First-principles data

Task: estimate the r2SCAN-L result for RuPtAgAl (F-43m, #216).
Answer: cell volume (Z = 4) 246.2 Å³

Q: What does r2SCAN+rVV10 give for LiW3Te3 (P63/m, #176)?
A: The cell volume is 329.8 Å³, the number of atoms in the cell is 14 and the volume per atom is 23.56 Å³.